{"compound": "Bi3La5", "space_group": "P6_3/mcm", "method": "r²SCAN+rVV10", "unit-cell volume [Å³]": 544.6, "number of atoms in the cell": 16, "volume per atom [Å³]": 34.04}